Formula	Space group	Theory	Result
Ti₄Ru₅Al	P4/mmm, tetragonal	DFT-r2SCAN	Ti 3d partial density of states at the Fermi level per eV per Ti atom 0.18; Ru 4d partial density of states at the Fermi level per eV per Ru atom 0.13; Al 3p partial density of states at the Fermi level per eV per Al atom 0.17
Sc₅Pd₂Au	I4/mcm, tetragonal	DFT-r2SCAN	Sc 3d partial density of states at the Fermi level per eV per Sc atom 1.00; Pd 4d partial density of states at the Fermi level per eV per Pd atom 0.12; Au 5d partial density of states at the Fermi level per eV per Au atom 0.071
Ti₂Co₃Ga₂	R3̄m, rhombohedral	DFT-r2SCAN	Ti 3d partial density of states at the Fermi level per eV per Ti atom 0.30; Co 3d partial density of states at the Fermi level per eV per Co atom 0.29; Ga 4s partial density of states at the Fermi level per eV per Ga atom 0.019; Ga 4p partial density of states at the Fermi level per eV per Ga atom 0.15
FeCuZn₄	C2/m, monoclinic	DFT-r2SCAN	Fe 3d partial density of states at the Fermi level per eV per Fe atom 0.74; Cu 3d partial density of states at the Fermi level per eV per Cu atom 0.057; Zn 3d partial density of states at the Fermi level per eV per Zn atom 0.008
Y₂As	Pnma, orthorhombic	r²SCAN+rVV10	Y 4d partial density of states at the Fermi level per eV per Y atom 0.67; As 4s partial density of states at the Fermi level per eV per As atom 0.006; As 4p partial density of states at the Fermi level per eV per As atom 0.083
AcNiZn₂	Cmcm, orthorhombic	DFT-r2SCAN	Ac 6d partial density of states at the Fermi level per eV per Ac atom 0.64; Ac 5f partial density of states at the Fermi level per eV per Ac atom 0.17; Ni 3d partial density of states at the Fermi level per eV per Ni atom 0.38; Zn 3d partial density of states at the Fermi level per eV per Zn atom 0.010
Sr₂IrCu₃Sn₄	P4̄m2, tetragonal	DFT-r2SCAN	Sr 4d partial density of states at the Fermi level per eV per Sr atom 0.43; Ir 5d partial density of states at the Fermi level per eV per Ir atom 0.98; Cu 3d partial density of states at the Fermi level per eV per Cu atom 0.11; Sn 5s partial density of states at the Fermi level per eV per Sn atom 0.055; Sn 5p partial density of states at the Fermi level per eV per Sn atom 0.44
Ir₅Zn	P4/mmm, tetragonal	DFT-r2SCAN	Ir 5d partial density of states at the Fermi level per eV per Ir atom 1.00; Zn 3d partial density of states at the Fermi level per eV per Zn atom 0.030
PdGaSn	F-43m	DFT-r2SCAN	Pd 4d partial density of states at the Fermi level per eV per Pd atom 0.16; Ga 4s partial density of states at the Fermi level per eV per Ga atom 0.081; Ga 4p partial density of states at the Fermi level per eV per Ga atom 0.28; Sn 5s partial density of states at the Fermi level per eV per Sn atom 0.065; Sn 5p partial density of states at the Fermi level per eV per Sn atom 0.34
Mn₂Ni₃Pt₃	Pmmm, orthorhombic	DFT-r2SCAN	Mn 3d partial density of states at the Fermi level per eV per Mn atom 0.29; Ni 3d partial density of states at the Fermi level per eV per Ni atom 0.56; Pt 5d partial density of states at the Fermi level per eV per Pt atom 0.38
MnAu₂Zn₂	C2/m, monoclinic	DFT-r2SCAN	Mn 3d partial density of states at the Fermi level per eV per Mn atom 0.26; Au 5d partial density of states at the Fermi level per eV per Au atom 0.040; Zn 3d partial density of states at the Fermi level per eV per Zn atom 0.004
LiAgRhCl₆	P3̄1c, trigonal	DFT-r2SCAN	Ag 4d partial density of states at the Fermi level per eV per Ag atom 0.55; Rh 4d partial density of states at the Fermi level per eV per Rh atom 1.37; Cl 3p partial density of states at the Fermi level per eV per Cl atom 0.35